DFT results

| crystal | symmetry | method | result |
|---|---|---|---|
| CaLa2InC | P4/mmm, No. 123 | r²SCAN | main component Vzz of the EFG tensor at Ca -7.62 ×10²¹ V/m²; quadrupole asymmetry parameter for calcium 0.00; size of the Ca NMR quadrupolar coupling CQ 7.52 MHz; highest nuclear quadrupole resonance frequency of calcium 1.61 MHz; main component Vzz of the EFG tensor at La -30.2 ×10²¹ V/m²; quadrupole asymmetry parameter for lanthanum 0.33 |
| Sr2CuGa3Sn4 | P-4m2, No. 115 | r²SCAN | main component Vzz of the EFG tensor at Sr -1.01 ×10²¹ V/m²; quadrupole asymmetry parameter for strontium 0.06; size of the Sr NMR quadrupolar coupling CQ 7.42 MHz; highest nuclear quadrupole resonance frequency of strontium 1.24 MHz; main component Vzz of the EFG tensor at Cu -1.56 ×10²¹ V/m²; quadrupole asymmetry parameter for copper 0.00 |